Q: What does DFT-HSE06 give for the (01-120) surface of CdGa4As4S (R3m) (ending in S over CdGa4As4, from the bulk band edges)?
A: The surface electron affinity is 4.15 eV.